Simulation summary

delafossite YCuO2 in R-3m / PBEsol / unit cell volume (hexagonal axes, 12 atoms): 180.8 Å³
AgCNS in Pnnm / MACE-MPA-0 (machine-learned potential) / unit cell volume: 347.8 Å³ / number of atoms in the cell: 16
alpha-Ta2C in P-3m1 / PBEsol / unit cell volume: 40.89 Å³ / number of atoms in the cell: 3
BaAgInP2 in C2/m / r2SCAN / volume of the unit cell: 532.2 Å³ / number of atoms in the cell: 20 / volume per atom: 26.61 Å³